## RuNbS<sub>4</sub> in No. 15
r2SCAN+rVV10 results
calculated density: 4.76 g/cc
energy relative to the most stable decomposition products: 72 meV atom⁻¹
cohesive energy: 5.21 eV per atom

## Ag<sub>3</sub>CaF<sub>6</sub> in No. 65
r2SCAN results
remark: elastically unstable
calculated density: 5.03 g/cc

## amorphous Si81La19 oxynitride with 16% N
r2SCAN+rVV10 results
remark: a learned potential made the glass
mass density (ρ): 3.30 g/cc

## Ni<sub>2</sub>Co<sub>3</sub>Fe<sub>2</sub> in No. 160
r2SCAN results
calculated density: 8.722 g/cc
mean nearest-neighbour (NN) spacing: 2.480 Å
lattice parameter along the a axis: 2.482 Å
c lattice constant: 43.45 Å
average distance from the Fe site to its 12 nearest neighbors: 2.513 Å

## Al<sub>2</sub>Ag<sub>7</sub> in No. 164
r2SCAN results
calculated density: 8.90 g/cc

## Ba<sub>2</sub>NF in No. 166
r2SCAN results
calculated density: 5.57 g/cc
energy relative to the most stable decomposition products: -3 meV atom⁻¹
cohesive energy: 4.40 eV per atom

## Si<sub>15</sub>As<sub>6</sub>Se<sub>79</sub> glass
r2SCAN+rVV10 results
remark: a learned potential made the glass
mass density (ρ): 3.806 g/cc
elastic modulus (E): 12.270 GPa
mean coordination: 2.360
mean bond length: 2.337 Å
formation energy per atom (E<sub>form</sub>): -0.150 eV per atom

## Fe<sub>2</sub>OSe<sub>2</sub> in No. 44
r2SCAN results
calculated density: 4.11 g/cc
cohesive energy: 4.12 eV per atom

## K2NiF4-type barium orthostannate
r2SCAN results
calculated density: 6.60 g/cc
energy relative to the most stable decomposition products: -30 meV atom⁻¹
cohesive energy: 5.28 eV per atom
experiment: Ba2SnO4 (I4/mmm): density 6.4 g/cm³ (nanostructure, experimental, nanocrystalline powder, hydrostatic in toluene)

## SnAg<sub>2</sub>Cu<sub>2</sub> in No. 166
r2SCAN+rVV10 results
calculated density: 9.75 g/cc
energy relative to the most stable decomposition products: 96 meV atom⁻¹
cohesive energy: 3.52 eV per atom
electronic density of states at the Fermi level N(E<sub>F</sub>): 0.23 per eV per atom

## cadmium diarsenide in No. 98
r2SCAN results
calculated density: 5.71 g/cc
energy relative to the most stable decomposition products: -31 meV atom⁻¹
cohesive energy: 2.42 eV per atom
experiment: density 5.8 g/cm³ (tetragonal)

## Ir<sub>2</sub>Co<sub>5</sub>WB<sub>2</sub> in No. 12
r2SCAN results
calculated density: 13.52 g/cc
energy relative to the most stable decomposition products: 122 meV atom⁻¹
cohesive energy: 5.93 eV per atom
electronic density of states at the Fermi level N(E<sub>F</sub>): 0.65 per eV per atom

## zirconium(IV) nitride in No. 62
r2SCAN results
calculated density: 6.30 g/cc
energy relative to the most stable decomposition products: -28 meV atom⁻¹
cohesive energy: 6.98 eV per atom
experiment: Zr3N4 (phase not stated): density 5.9 g/cm³

## SnZnSbP in No. 24
r2SCAN results
calculated density: 5.22 g/cc
cohesive energy: 2.80 eV per atom

## AlTaCu<sub>2</sub> in No. 8
r2SCAN results
calculated density: 10.18 g/cc
energy relative to the most stable decomposition products: 28 meV atom⁻¹
cohesive energy: 5.05 eV per atom
electronic density of states at the Fermi level N(E<sub>F</sub>): 0.41 per eV per atom

## Th<sub>2</sub>NBiO in No. 156
r2SCAN results
calculated density: 10.55 g/cc
mean nearest-neighbour (NN) spacing: 2.531 Å
lattice parameter along the a axis: 4.125 Å
c lattice constant: 7.510 Å
average distance from the Bi site to its 12 nearest neighbors: 3.519 Å

## Al<sub>6</sub>O<sub>10</sub> in No. 2
r2SCAN results
calculated density: 3.90 g/cc
energy relative to the most stable decomposition products: 101 meV atom⁻¹
cohesive energy: 6.13 eV per atom

## KCs<sub>2</sub>As in No. 194
r2SCAN+rVV10 results
calculated density: 3.68 g/cc
cohesive energy: 1.86 eV per atom

## AlHf<sub>3</sub>C<sub>2</sub> MAX phase
r2SCAN results
calculated density: 10.65 g/cc
energy relative to the most stable decomposition products: -1 meV atom⁻¹
cohesive energy: 7.22 eV per atom
electronic density of states at the Fermi level N(E<sub>F</sub>): 0.22 per eV per atom
experiment: density 10.65 g/cm³ (theoretical density from lattice parameters)

## pyrite-type ZnSe2 in Pa-3
r2SCAN results
calculated density: 5.91 g/cc
cohesive energy: 2.61 eV per atom

## As<sub>7</sub>Te<sub>20</sub>S<sub>73</sub> glass
r2SCAN+rVV10 results
remark: a learned potential made the glass
mass density (ρ): 3.174 g/cc
elastic modulus (E): 13.380 GPa
mean coordination: 2.143
mean bond length: 2.292 Å
formation energy per atom (E<sub>form</sub>): 0.094 eV per atom

## LiNbS3 in R3c
r2SCAN results
calculated density: 3.334 g/cc
mean nearest-neighbour (NN) spacing: 2.349 Å
lattice parameter along the a axis: 6.299 Å
c lattice constant: 17.05 Å
average distance from the S site to its 4 nearest neighbors: 2.537 Å

## Sn<sub>2</sub>Mn<sub>6</sub>CN in No. 123
r2SCAN results
calculated density: 7.10 g/cc
energy relative to the most stable decomposition products: -17 meV atom⁻¹
cohesive energy: 4.06 eV per atom
electronic density of states at the Fermi level N(E<sub>F</sub>): 0.33 per eV per atom

## Sm3Si2B12 in Cmmm
r2SCAN results
calculated density: 5.37 g/cc
energy relative to the most stable decomposition products: 58 meV atom⁻¹
electronic density of states at the Fermi level N(E<sub>F</sub>): 0.17 per eV per atom